Simulation summary

cubic ordered SnTe0.75Se0.25 in Pm-3m was studied in DFT-PBE (remark: doubtful: the cell and its end members may not have kept one structure), where its energy of mixing from SnTe and SnSe in the Fm-3m structure equals 20.43 meV/atom.